Computed values

## monoclinic La6SiP2S3 in C2/m, No. 12
r2SCAN+rVV10 results
interband ε2 (3 eV): 6.9
interband ε2 (5 eV): 6.9